Formula & Symmetry & Theory & Result \\
\hline
CuMn$_2$O$_5$ & #2 & r2SCAN+U & theoretical density 5.23 g/cm^3; energy above the convex hull of competing phases 22 meV per atom \\
Li6CoO4 & P42/nmc & r2SCAN meta-GGA & theoretical density 2.81 g/cm^3; energy above the convex hull of competing phases 29 meV per atom; cohesive energy of the solid 4.16 eV/atom \\
NaMn$_2$AsS & #38 & r2SCAN meta-GGA & theoretical density 3.73 g/cm^3; energy above the convex hull of competing phases 3 meV per atom; cohesive energy of the solid 3.53 eV/atom \\
Ba$_2$BeUO$_6$ & #225 & r2SCAN+U & theoretical density 7.59 g/cm^3; energy above the convex hull of competing phases 231 meV per atom \\